DFT results

When HfZr3Pt2N2 [P3m1] is calculated with r²SCAN, the volume of the conventional unit cell is 125.8 Å³ and the number of formula units Z is 1.
When ZrGaZn2 [I4/mmm] is calculated with r²SCAN, the volume of the conventional unit cell (Z = 2) is 135.2 Å³ and the volume per atom is 16.90 Å³.
When cubic perovskite lead titanium oxide is calculated with HSE06, the volume of the conventional unit cell is 60.35 Å³, the number of formula units Z is 1 and the volume per atom is 12.07 Å³.
When MnFe₂CoB₂ [No. 35] is calculated with SevenNet-l3i5 (machine-learned potential), the volume of the conventional unit cell is 213.6 Å³ and the number of atoms in the cell is 24.
When KGaSi [No. 187] is calculated with GAM, the volume of the conventional unit cell is 84.66 Å³ and the number of formula units Z is 1.
When germanium oxide (GeO₂) [No. 141] is calculated with SevenNet-l3i5 (machine-learned potential), the volume of the conventional unit cell is 130.4 Å³ and the number of atoms in the cell is 12.
We ran r²SCAN on Zn₂InGaO₅ [No. 194] and found that its volume of the conventional unit cell is 211.0 Å³, its number of atoms in the cell is 18 and its volume per atom is 11.72 Å³.
We ran r2SCAN+U+rVV10 on BiCrI₆ [No. 5] and found that its volume of the conventional unit cell (16 atoms) is 626.9 Å³.
When half-Heusler ScPdSb [No. 216] is calculated with PBEsol, the volume of the conventional unit cell is 248.8 Å³ and the number of formula units Z is 4.
When rock-salt hafnium mononitride [No. 225] is calculated with LAK, the volume of the conventional unit cell (Z = 4) is 94.12 Å³.
When cubic double perovskite Ba₂MgOsO₆ is calculated with r²SCAN, the volume of the conventional unit cell is 526.8 Å³ and the number of atoms in the cell is 40.
We ran PBEsol on Ca₅Cd [No. 12] and found that its volume of the conventional unit cell (Z = 2) is 432.1 Å³.
We ran r²SCAN on Ag₃Cd [No. 139] and found that its volume of the conventional unit cell (Z = 2) is 143.4 Å³ and its volume per atom is 17.92 Å³.
We ran PBEsol on TiMoSe4 [Imma] and found that its volume of the conventional unit cell is 480.0 Å³ and its number of atoms in the cell is 24.
When Mo2N [I41/amd] is calculated with SCAN, the volume of the conventional unit cell (Z = 4) is 142.3 Å³ and the volume per atom is 11.86 Å³.
We ran PET-OMAD-S (machine-learned potential) on TiNbGe₂Si₂ [No. 5] and found that its volume of the conventional unit cell is 178.9 Å³ and its number of atoms in the cell is 12.
We ran r2SCAN+rVV10 on CuGaZrTe₃ [No. 11] and found that its volume of the conventional unit cell is 318.2 Å³ and its number of formula units Z is 2.
We ran optB88-vdW on Rb₂KNaS₆ [No. 8] and found that its volume of the conventional unit cell is 543.9 Å³ and its number of formula units Z is 2.
When HfTa₄W₅ [No. 123] is calculated with PBEsol, the volume of the conventional unit cell (10 atoms) is 168.0 Å³.
We ran rev-vdW-DF2 on MoReS₄ [No. 160] and found that its volume of the conventional unit cell (hexagonal axes) is 318.0 Å³, its number of formula units Z is 3 and its volume per atom is 17.67 Å³.
When Cd₄HgS₅ [No. 44] is calculated with LDA, the volume of the conventional unit cell (20 atoms) is 475.3 Å³.
When SnGeS2 [Cm] is calculated with rSCAN (remark: doubtful: it relaxed to a cell whose proportions differ from the given one's by over 8%), the volume of the conventional unit cell is 186.4 Å³ and the number of formula units Z is 2.
We ran r²SCAN on Li2BaMg2SiTe2 [R-3m] and found that its volume of the conventional unit cell (hexagonal axes) is 654.0 Å³, its number of atoms in the cell is 24 and its volume per atom is 27.25 Å³.
We ran HSE06 on Al₂SeS₂ [No. 12] and found that its volume of the conventional unit cell (Z = 4) is 396.2 Å³ and its volume per atom is 19.81 Å³.
When In₆N₃PAs₂ [No. 157] is calculated with r2SCAN+D4, the volume of the conventional unit cell is 250.8 Å³, the number of atoms in the cell is 12 and the volume per atom is 20.90 Å³.
When SrPdF₆ [No. 148] is calculated with PBEsol, the volume of the conventional unit cell (hexagonal axes) is 378.3 Å³ and the number of atoms in the cell is 24.
When NbRuSi [P4/nmm] is calculated with r²SCAN, the volume of the conventional unit cell is 91.23 Å³, the number of atoms in the cell is 6 and the volume per atom is 15.20 Å³.
We ran r²SCAN on CuNi₂Au₃Ag₃In₆ [No. 146] and found that its volume of the conventional unit cell (hexagonal axes, 45 atoms) is 865.8 Å³ and its volume per atom is 19.24 Å³.
We ran r²SCAN on MgCo₆Sn₆ [No. 191] and found that its volume of the conventional unit cell (Z = 1) is 205.4 Å³ and its volume per atom is 15.80 Å³.
We ran MACE-MPA-0 (machine-learned potential) on Rb3NbO8 [I-42m] and found that its volume of the conventional unit cell is 425.4 Å³ and its number of formula units Z is 2.
When K2NaYCl6 [R-3] is calculated with HSE06, the volume of the conventional unit cell (hexagonal axes) is 890.4 Å³ and the number of formula units Z is 3.
When Cd₂SeS [No. 115] is calculated with PBE, the volume of the conventional unit cell (4 atoms) is 111.7 Å³.